Q: What does r2SCAN+rVV10 and r2SCAN give for GeAsP (C2)?
A: The maximum longitudinal piezoelectric coefficient e_33* is 0.11 C/m2, the highest longitudinal piezoelectric charge constant d is 1.5 pC/N, the maximum shear piezoelectric charge constant is 3.1 pC/N, the absolute value of the hydrostatic piezoelectric charge coefficient is 0.1 pC/N, the maximum longitudinal piezoelectric voltage coefficient is 19.0 mV m/N and the square of the maximum thickness-mode electromechanical coupling factor is 0.2 %.

Task: estimate the r2SCAN+rVV10 result for hexagonal La(0001)/monoclinic HfO2(10-1).
Answer: minimum interfacial distance 2.32 Å and interface dipole potential step ΔV 0.31 eV

Q: What does DFT (r2SCAN) give for HfRu6P4 (P-6m2)?
A: The ε_2^inter(3 eV) is 18 and the ε_2^inter(5 eV) is 13.

Q: What does PET-OMat-S (machine-learned potential) give for ScZr2MgN (P4/mmm)?
A: The V/N is 18 Å³/atom.

Q: What does HISS give for the (110) surface of Pd2AuBi (Fm-3m) (9.3 Å film) (remark: doubtful)?
A: The average DOS within approximately ±0.2 eV of the Fermi level is 0.343 states/eV per atom.

Task: estimate the DFT (r2SCAN) result for La3Pd2B2N3 (I4/mmm).
Answer: mean imaginary part of the interband dielectric function from 800 to 2500 nm 12

Q: What does r2SCAN with HSE06 band edges give for Ga vacancy in Ca2BiGaO6 (P21/c) (in equilibrium with the phases into which the crystal would decompose) (remark: further charges may be stable)?
A: The defect formation energy with E_F halfway between the VBM and CBM is 4.23 eV.

Q: What does r2SCAN with HSE06 band edges give for a Mg dopant on a Na site in CsNa8B21O36 (I-4) (site 8g at 0.1 0.39 0.95) (remark: further charges may be stable)?
A: The E(+1/0) - E_VBM is 5.08 eV and the E_CBM - E(+1/0) is 1.47 eV.

Task: estimate the r2SCAN+rVV10 result for Cs3Er2Br9 (R-3c).
Answer: shortest Er–Br bond length 2.67 Å and shortest Cs–Br bond length 3.82 Å

Task: estimate the DFT (r2SCAN) result for Ca2Au3Ga5 (Cmc21).
Answer: D(E_F) with spin-orbit interaction 0.34 per eV per atom

Q: What does DFT (r2SCAN) give for EuHo2S4 (Pnma)?
A: The shortest Ho–S bond length is 2.66 Å and the shortest Eu–S bond length is 3.04 Å.

Q: What does MACE-MPA-0 (machine-learned potential) give for MnRh5 (Cmmm)?
A: The V/N is 14 Å³/atom.

Task: estimate the hybrid DFT (HSE06) result for Sr2LaMoO6 (C2/m).
Answer: ε_∞ 4.36, index of refraction (n) 2.09, optical anisotropy Δn 0.030, reflectance in the transparent region below the gap 0.124 and α_el 19.0 Å³ per formula unit

Task: estimate the DFT (r2SCAN) result for Os-189 Mossbauer data on Sr2ScOsO6 double perovskite.
Answer: Os Mössbauer isomer shift with respect to the ¹⁸⁹Ir source -0.16 mm/s

Q: What does DFT (r2SCAN) give for Cr3S4-type Co3Se4?
A: The maximum local spin magnetic moment μ_spin within a sphere is 2.09 Bohr magnetons.

Q: What does DFT (r2SCAN) give for CsCo2Se2 (I4/mmm)?
A: The V/N is 23 Å³/atom.